r2SCAN+rVV10 gives C3H6Cl4N3O2P3 [Cmc21] a hole mass (along c) of 6.2 m_e and a hole mass (along b) of 7.5 m_e. r2SCAN+rVV10 predicts that GdICl2 [No. 12] has a hole mass (at 18° from [101]) of 2.4 m_e, a hole mass (at 14° from [10−1]) of 7.7 m_e and a hole mass (along b) of 13 m_e. r2SCAN+rVV10 predicts that AgIO2F2 [No. 63] has a hole mass (along b) of 1.2 m_e, a hole mass (along c) of 10 m_e and a hole mass (along a) of 11 m_e. r2SCAN+rVV10 predicts that RbAuH2F8 [No. 12] has a hole mass (along a) of 2.6 m_e, a hole mass (along b) of 3.0 m_e and a hole mass (normal to the ab plane) of 42 m_e. r2SCAN+U predicts that CaMnO2Br [No. 12] has a hole mass (along b) of 2.5 m_e and a hole mass (along [101]) of 5.2 m_e. r2SCAN gives Ca5V3O12F [P-1] a hole mass (at 18° from a) of 9.4 m_e, a hole mass (at 23° from [011]) of 11 m_e and a hole mass (at 15° from c) of 18 m_e. r2SCAN+rVV10 predicts that Ba2GeS4 [No. 11] has a hole mass (along b) of 0.28 m_e, a hole mass (at 5° from the normal to the bc plane) of 5.1 m_e and a hole mass (at 5° from c) of 6.2 m_e. r2SCAN predicts that LiY5S8 [I-4] has a hole mass (in the ab plane) of 0.82 m_e and a hole mass (along c) of 3.4 m_e. r2SCAN+rVV10 predicts that C8H24N4O20P4 [No. 2] has a hole mass (at 3° from [011]) of 28 m_e. r2SCAN+U predicts that Na5MnZr2F15 [Cmcm] has a hole mass (along c) of 7.2 m_e. r2SCAN+U gives TiF3 (titanium(III) fluoride) [No. 15] a hole mass (at 17° from the normal to the ab plane) of 8.4 m_e, a hole mass (along b) of 19 m_e and a hole mass (at 17° from a) of 31 m_e. r2SCAN+rVV10 predicts that C7H6N4NiS2 [No. 14] has a hole mass (along b) of 1.7 m_e. r2SCAN predicts that Ba3CdGe2O8 [No. 164] has a hole mass (in the ab plane) of 3.0 m_e and a hole mass (along c) of 2.6 m_e. r2SCAN+rVV10 predicts that C8H5F3O2 [No. 14] has a hole mass (along a) of 0.93 m_e. r2SCAN+rVV10 predicts that Rb2Sn2BiSb [No. 156] has a hole mass (in the ab plane) of 0.58 m_e and a hole mass (along c) of 0.13 m_e. r2SCAN gives LiSrPdF6 [C2] a hole mass (along b) of 17 m_e and a hole mass (along [10−1]) of 20 m_e. r2SCAN+U predicts that Ca2NiRhO6 [No. 12] has a hole mass (at 15° from the normal to the bc plane) of 4.2 m_e, a hole mass (along b) of 7.0 m_e and a hole mass (at 15° from c) of 13 m_e. r2SCAN+rVV10 gives Bi3GaS6 [No. 36] a hole mass (along c) of 1.2 m_e, a hole mass (along a) of 1.5 m_e and a hole mass (along b) of 4.3 m_e. r2SCAN+rVV10 predicts that HgZnSe2 [No. 160] has a hole mass (in the ab plane) of 0.43 m_e and a hole mass (along c) of 1.7 m_e. r2SCAN predicts that Ca4AsPO [I4mm] has a hole mass (in the ab plane) of 0.91 m_e and a hole mass (along c) of 0.74 m_e. r2SCAN+rVV10 predicts that ZnSnGe2Cl8 [No. 2] has a hole mass (at 19° from [11−1]) of 1.9 m_e, a hole mass (at 16° from [1−1−1]) of 2.5 m_e and a hole mass (at 19° from [101]) of 5.3 m_e. r2SCAN+U gives GdMo5O8 [P21/c] a hole mass (along b) of 1.8 m_e and a hole mass (along a) of 8.4 m_e. r2SCAN gives LiInGa2F8 [No. 147] a hole mass (in the ab plane) of 3.2 m_e and a hole mass (along c) of 15 m_e. r2SCAN gives Sr2SiS4 [No. 62] a hole mass (along b) of 0.77 m_e, a hole mass (along c) of 1.6 m_e and a hole mass (along a) of 2.5 m_e. r2SCAN+rVV10 gives Cs3Sb2Br6Cl3 [P-3m1] a hole mass (in the ab plane) of 2.0 m_e and a hole mass (along c) of 0.41 m_e. r2SCAN predicts that KLi3Pa2S6 [No. 12] has a hole mass (along b) of 5.8 m_e. r2SCAN+rVV10 predicts that Ba5SrS6 [No. 12] has a hole mass (at 14° from a) of 0.88 m_e, a hole mass (along b) of 0.91 m_e and a hole mass (at 14° from the normal to the ab plane) of 0.92 m_e. r2SCAN gives Ca2PuO6 [Pnnm] a hole mass (along c) of 1.9 m_e, a hole mass (along a) of 3.2 m_e and a hole mass (along b) of 3.5 m_e. r2SCAN predicts that V9Te8 [No. 1] has a hole mass (at 7° from [10−1]) of 3.6 m_e, a hole mass (at 19° from the normal to the ac plane) of 5.7 m_e and a hole mass (at 13° from [111]) of 10 m_e. r2SCAN+rVV10 gives Sr2MgP2 [No. 72] a hole mass (along c) of 0.39 m_e, a hole mass (along b) of 0.44 m_e and a hole mass (along a) of 3.3 m_e. r2SCAN predicts that Rb2ReClF5 [No. 107] has a hole mass (in the ab plane) of 21 m_e. r2SCAN+U predicts that Cs2WBrF6 [No. 12] has a hole mass (along c) of 5.1 m_e and a hole mass (along b) of 11 m_e.